compound & symmetry & case & theory & remark & result \\
\hline
Ba$_{8}$Sr$_{6}$Ir & R$\bar{3}$, no. 148 & - & optB88-vdW & - & DOS near E$_{F}$ (about ±0.4 eV) 0.997 states/eV per atom \\
Ge$_{4}$C & R$\bar{3}$m, no. 166 & Sb$_\text{Ge}$ defect (site 3 of 4), 1 in 24 & HSE06 & - & DOS near E$_{F}$ (about ±0.4 eV) 0.135 states/eV per atom \\
Fe2CoPt3 & P4/mmm & Ni substituting for Co, 25% Ni & r2SCAN & - & DOS near E$_{F}$ (about ±0.4 eV) 0.679 states/eV per atom; electron spin polarization in an energy window around E$_{F}$ -56.40 %; net spin magnetic moment per cell 37.04 μB; max. atomic spin moment m$_{s}$ 3.289 μB \\
Ni7Ge & P-6m2 & Co substituting for Ni (site 1 of 3), 7.14% Co & PBEsol+SOC & - & DOS near E$_{F}$ (about ±0.4 eV) 1.319 states/eV per atom; net spin magnetic moment per cell 6.22 μB; max. atomic spin moment m$_{s}$ 1.785 μB; magnitude of the largest atomic orbital magnetic moment 0.093 μB \\
MnRuRhGa & R3m, no. 160 & at 6 GPa & HSE06 & - & DOS near E$_{F}$ (about ±0.4 eV) 0.310 states/eV per atom; max. atomic spin moment m$_{s}$ 3.974 μB \\
BaIn$_{4}$Ga$_{3}$ & P4/mmm, no. 123 & Rb$_\text{Ba}$ defect, 1 in 4 & PBEsol & - & DOS near E$_{F}$ (about ±0.4 eV) 0.321 states/eV per atom \\
1T-ZrTe2 & P-3m1 & Fe substituting for Zr, 1 in 9 & rVV10 & - & DOS near E$_{F}$ (about ±0.4 eV) 0.449 states/eV per atom; electron spin polarization in an energy window around E$_{F}$ -9.82 %; net spin magnetic moment per cell 2.04 μB; max. atomic spin moment m$_{s}$ 2.081 μB \\
InAl$_{5}$P$_{4}$Sb$_{2}$ & P3m1, no. 156 & In$_\text{P}$[0] defect (site 4 of 4), 48-atom cell & r2SCAN-L & - & DOS near E$_{F}$ (about ±0.4 eV) 0.147 states/eV per atom \\
VNiGe & P6$_{3}$mc, no. 186 & Cr$_\text{V}$ defect, 1 in 12 & PBEsol & doubtful: the cells may be in different spin or electronic states, so their differences needn't come from the stated change & DOS near E$_{F}$ (about ±0.4 eV) 0.957 states/eV per atom; electron spin polarization in an energy window around E$_{F}$ -0.03 %; net spin magnetic moment per cell 1.458 μB \\
Nb$_{2}$MoN$_{3}$ & P$\bar{6}$m2, no. 187 & V$_\text{Mo}$[0] defect, 48-atom cell & PBEsol & - & DOS near E$_{F}$ (about ±0.4 eV) 0.333 states/eV per atom \\
SrRhZnIn & R3m, no. 160 & In$_\text{Rh}$[0] defect, 32-atom cell & HSE06 & doubtful: the average over energy may be far from the value at the Fermi level itself, and can even change the other way & DOS near E$_{F}$ (about ±0.4 eV) 0.456 states/eV per atom \\
LaMnCuP$_{2}$ & F222, no. 22 & - & SOGGA & - & DOS near E$_{F}$ (about ±0.4 eV) 0.697 states/eV per atom; electron spin polarization in an energy window around E$_{F}$ -4.24 %; max. atomic spin moment m$_{s}$ 1.628 μB \\
La$_{5}$Si$_{2}$O$_{12}$ & C2/m, no. 12 & - & PBEsol & - & DOS near E$_{F}$ (about ±0.4 eV) 0.576 states/eV per atom \\
Sc3HfAl8 & Cm & neutral Al vacancy (site 2 of 4), 36-atom cell & r2SCAN+SOC & - & DOS near E$_{F}$ (about ±0.4 eV) 0.541 states/eV per atom \\
MnAg$_{3}$S$_{4}$ & I$\bar{4}$2m, no. 121 & - & HSE06 & - & DOS near E$_{F}$ (about ±0.4 eV) 0.388 states/eV per atom; electron spin polarization in an energy window around E$_{F}$ 85.32 %; max. atomic spin moment m$_{s}$ 3.818 μB \\
Mo5CrN6 & C2/m & on the lattice of Hf5CrN6 & optB86b-vdW & - & DOS near E$_{F}$ (about ±0.4 eV) 0.716 states/eV per atom; electron spin polarization in an energy window around E$_{F}$ 13.74 %; max. atomic spin moment m$_{s}$ 2.818 μB \\
CaAg$_{2}$TeSe$_{4}$ & Imma, no. 74 & Te$_\text{Ca}$[0] defect, 32-atom cell & r2SCAN & - & DOS near E$_{F}$ (about ±0.4 eV) 0.237 states/eV per atom \\
Pd4Ir4Si3Ge & I4mm & - & HISS & - & DOS near E$_{F}$ (about ±0.4 eV) 0.304 states/eV per atom \\
Ti$_{2}$TaSb & P4$_{2}$/mmc, no. 131 & Sb$_\text{Ta}$[0] defect, 32-atom cell & HSE06 & - & DOS near E$_{F}$ (about ±0.4 eV) 0.799 states/eV per atom \\
Pd$_{2}$Cu$_{7}$Sn$_{3}$ & Imm2, no. 44 & on the lattice of Ni2Cu7Sn3 & LDA & - & DOS near E$_{F}$ (about ±0.4 eV) 0.299 states/eV per atom \\
Mo$_{10}$Si$_{5}$P & I422, no. 97 & - & r2SCAN+SOC & - & DOS near E$_{F}$ (about ±0.4 eV) 0.665 states/eV per atom \\
Ti$_{5}$In$_{2}$Bi & I4/mmm, no. 139 & Cd$_\text{In}$ defect, 1 in 8 & r2SCAN & - & DOS near E$_{F}$ (about ±0.4 eV) 0.914 states/eV per atom \\
SnIn2GeP4 & Fmm2 & neutral In-on-Sn antisite, 32-atom cell & HSE06 & - & DOS near E$_{F}$ (about ±0.4 eV) 0.109 states/eV per atom \\
Sc$_{5}$Cu$_{2}$ & C2/c, no. 15 & V$_\text{Cu}$[0] defect, 28-atom cell & HSE06 & - & DOS near E$_{F}$ (about ±0.4 eV) 0.663 states/eV per atom \\
MoIrCo$_{2}$ & P4/mmm, no. 123 & Ir$_\text{Mo}$[0] defect, 32-atom cell & r2SCAN+rVV10 & - & DOS near E$_{F}$ (about ±0.4 eV) 0.820 states/eV per atom; electron spin polarization in an energy window around E$_{F}$ -7.05 %; net spin magnetic moment per cell 15.73 μB; max. atomic spin moment m$_{s}$ 1.141 μB \\
Ni$_{4}$BiP$_{3}$Te$_{4}$ & P3m1, no. 156 & - & optB88-vdW & - & DOS near E$_{F}$ (about ±0.4 eV) 0.495 states/eV per atom \\
Mg2LaYNi4Ga4 & C2/m & - & vdW-DF3-opt2 & - & DOS near E$_{F}$ (about ±0.4 eV) 0.629 states/eV per atom \\
RhPtPdSn & Pmmm, no. 47 & V$_\text{Sn}$[0] defect, 32-atom cell & PBEsol & - & DOS near E$_{F}$ (about ±0.4 eV) 0.892 states/eV per atom \\
β-molybdenum diboride & R$\bar{3}$m, no. 166 & Cd$_\text{Mo}$ defect, 1 in 8 & HSE06 & - & DOS near E$_{F}$ (about ±0.4 eV) 0.186 states/eV per atom \\
Sr$_{3}$Cu$_{2}$AgAs$_{3}$ & R32, no. 155 & - & r2SCAN+D3(BJ) & - & DOS near E$_{F}$ (about ±0.4 eV) 0.179 states/eV per atom; mixing energy relative to SrCuAs and SrAgAs in the P$\bar{6}$m2 structure 0.495 meV atom⁻¹ \\
nickel monosilicide & Pmmn, no. 59 & - & r2SCAN & - & DOS near E$_{F}$ (about ±0.4 eV) 0.261 states/eV per atom \\
BaIrF6 & R-3m & - & PBEsol & - & DOS near E$_{F}$ (about ±0.4 eV) 0.640 states/eV per atom; electron spin polarization in an energy window around E$_{F}$ -59.10 %; max. atomic spin moment m$_{s}$ 0.550 μB \\